DFT results

When tetragonal Ca2MnPt4Si3 (calcium manganese platinum silicide) (No. 115) is calculated with r²SCAN, the log moment slope with log volume is 0.54 and the hydrostatic bulk modulus is 128 GPa.
When Nb_{Hf} in rutile HfO2 (No. 136) is calculated with r²SCAN with HSE06 band edges, the emission width at 300 K (hole capture at charge 0) is 0.68 eV.